{"compound": "Zr2NbBeB5", "space_group": "P3m1", "method": "phonons alone in r²SCAN, at 300 K", "mean free path of electrons at 300 K in r2SCAN [nm]": 30.2}